Calculated properties

[r2SCAN+rVV10] IrBa₆P₂Br₃ (C2/m, monoclinic): energy above hull = 1 meV/atom, cohesive energy = 4.32 eV/atom, density = 5.11 g/cm³, formation energy with spin-orbit coupling = -1.594 eV/atom
[r2SCAN+rVV10] ThAg₂Br₆ (Pnnm, orthorhombic): volume = 30.4 Å³/atom
[HSE06 + SOC] SnZrO₄ (C2/c, monoclinic), holes: Seebeck coefficient at 900 K (doping 1e+18 per cm³) = 881 μV/K, Seebeck coefficient at 900 K (doping 1e+19 per cm³) = 683 μV/K, Seebeck coefficient at 900 K (doping 1e+20 per cm³) = 485 μV/K, Seebeck coefficient at 900 K (doping 1e+21 per cm³) = 294 μV/K
[r2SCAN + SOC] AlAg₂BSe₄ (I4̄, tetragonal), holes: Seebeck coefficient at 300 K (doping 1e+18 per cm³) = 630 μV/K, Seebeck coefficient at 300 K (doping 1e+19 per cm³) = 434 μV/K, Seebeck coefficient at 300 K (doping 1e+20 per cm³) = 249 μV/K, Seebeck coefficient at 300 K (doping 1e+21 per cm³) = 108 μV/K
[DD-r2SCANH with spin-orbit coupling] defect stannite In₂HgTe₄, at the r2SCAN+rVV10 geometry: computed band gap = 1.06 eV [lab value: band gap 0.9 eV (defect stannite, single crystal, 300 K, direct, E perpendicular to c, electroreflectance)]
[r2SCAN] SnSr₃O₄ (Amm2, orthorhombic): lowest optical phonon at the zone centre (negative if imaginary) = -238.3 cm⁻¹
[r2SCAN+rVV10] V₂TiTe₆ (P1̄, triclinic): shear modulus = 15.3 GPa, Young's modulus = 39.4 GPa, Poisson ratio = 0.28, density = 6.23 g/cm³, hydrostatic bulk modulus = 27.3 GPa, universal anisotropy index = 1.5
[r2SCAN] IrSc₂O₆ (P4₂/mnm, tetragonal), for T = 600 K: lattice thermal conductivity (a) = 6.1 W/(m K), lattice thermal conductivity (b) = 6.1 W/(m K), lattice thermal conductivity (c) = 6.5 W/(m K)
[r2SCAN] RbClO4 (Pnma): electrons per atom (filled shells, Rb 4p) = 6.0, band centre from the valence band top (filled shells, Rb 4p) = -7.69 eV, electrons per atom (filled shells, Cl 3p) = 1.4, band centre from the valence band top (filled shells, Cl 3p) = -6.91 eV, electrons per atom (filled shells, O 2p) = 4.7, band centre from the valence band top (filled shells, O 2p) = -2.48 eV
[r2SCAN+rVV10 with HSE06 band edges] Ga₂CuAsTe₂ (I4̄m2, tetragonal), F_Te defect: transition level above valence band (+1/-1) = 0.49 eV, transition level below conduction band (+1/-1) = 0.45 eV
[r2SCAN+rVV10 with HSE06 band edges] VScTe₂O₈ (P2₁/c, monoclinic), Sb_Te defect, 4e position (0.21, 0.66, 0.07), grown under conditions most conducive to this defect: formation energy with Fermi level in mid gap = 0.89 eV
[r2SCAN] GaIrLa (Pnma, orthorhombic): interband ε2 (0.5 eV) = 55, interband ε2 (0.75 eV) = 42, interband ε2 (1 eV) = 41, interband ε2 (1.25 eV) = 34, interband ε2 (1.5 eV) = 27, interband ε2 (2 eV) = 18
[r2SCAN] ZrTiCN (R3m, rhombohedral), Se_N defect, on 1 of 7 sublattice sites: lattice constant a = 3.223 Å, lattice constant c = 15.74 Å, mean distance from the doped site to its 6 nearest neighbours = 2.497 Å, change in volume per atom = 5.053 %
[r2SCAN] In₂Hf₂N (P3̄m1, trigonal): density = 10.76 g/cm³, energy above competing phases = 32 meV/atom, cohesive energy = 5.36 eV/atom, states at Fermi level = 0.33 per eV per atom
[HSE06] Ba2CdO3 (I4/mmm), on the lattice of Sr2CdO3 (remark: doubtful): hole mass (harmonic mean over directions) = 0.847 m_e
[r2SCAN] NbCrNi6 (Pmm2): shear modulus = 85.2 GPa, Young's modulus = 225 GPa, Poisson ratio = 0.32, density = 8.96 g/cm³, hydrostatic bulk modulus = 212 GPa, universal anisotropy index = 0.30
[HSE06] BaTe₂ (I4/mcm, tetragonal), Br_Te defect: transition level above valence band (+1/0) = 0.14 eV, transition level below conduction band (+1/0) = 0.98 eV, transition level above valence band (0/-1) = 0.33 eV, transition level below conduction band (0/-1) = 0.79 eV
[r2SCAN] Fe3PtN (Pm-3m), neutral N vacancy, N-rich: formation energy = 0.70 eV
[r2SCAN] MgSe2 (R-3m), +3.6% biaxial strain in the (0001) plane: lowest optical phonon at the zone centre (negative if imaginary) = 83.14 cm⁻¹
[r2SCAN+rVV10] PdCo₂Se₆ (C2/m, monoclinic): reflectance (450 nm) = 53 %, reflectance (550 nm) = 51 %, reflectance (633 nm) = 49 %, reflectance (650 nm) = 49 %
[PET-OMat-S (machine-learned potential)] PbRhTiLi (F4̄3m, cubic), +0.5% strain applied along the [001] axis: energy relative to the unstrained cell = 0.079 meV/atom, uniaxial stress, positive in tension = 0.332 GPa
[r2SCAN+rVV10] Pb₂CN₂Br₂ (C2/m, monoclinic): distance to the next valence band = 0.66 eV
[r2SCAN] LaMg9Al3 (C2/m): elastic constant (C11) = 94.3 GPa, elastic constant (C12) = 25.4 GPa, elastic constant (C13) = 25.5 GPa, elastic constant (C22) = 93.4 GPa, elastic constant (C23) = 30.1 GPa, elastic constant (C33) = 92.8 GPa
[r2SCAN] Au₂Sr₃Ba₂ (C2/m, monoclinic): resistivity times mean free path along worst axis = 38.0 ×10⁻¹⁶ Ω m², spin polarisation of current = 6 %